{"compound": "amorphous Se0.75As0.19Ge0.06", "method": "r²SCAN+rVV10", "remark": "a learned potential made the glass", "harmonic vibrational heat capacity per unit mass at 500 K [J g⁻¹ K⁻¹]": 0.314, "harmonic vibrational heat capacity per unit mass at 600 K [J g⁻¹ K⁻¹]": 0.316}
{"compound": "O9Se3Sr2Zn", "space_group": "P-1", "method": "r2SCAN", "average QTAIM charge of Sr [e]": 1.70, "average QTAIM charge of Zn [e]": 1.41, "average QTAIM charge of Se [e]": 2.02, "average QTAIM charge of O [e]": -1.21}